According to r2SCAN+rVV10, triclinic C17H14O6S in P-1 has a Vzz at the S nucleus of 8.48 ×10²¹ V/m², an EFG asymmetry (S) of 0.14, a magnitude of the S quadrupole coupling constant of 14.2 MHz and a highest-frequency S NQR line of 7.14 MHz.